Computed values

Formula, Symmetry, Theory, E above hull [meV atom⁻¹], Crystal binding energy relative to isolated atoms [eV atom⁻¹], Total density of states (TDOS) at EF [per eV per atom], Band-structure Sommerfeld coefficient γ_band [mJ/(mol K²)], ρ [g cm⁻³], ΔHf (incl. SOC) [eV atom⁻¹]
Hf3Co7Ni2, R-3m, r2SCAN, 49, 5.37, 0.55, 15.5, 11.29, -0.252
Rh3Pt2Cu intermetallic, C2/m, r2SCAN, 64, 5.28, 1.17, 16.50, 15.03, -0.016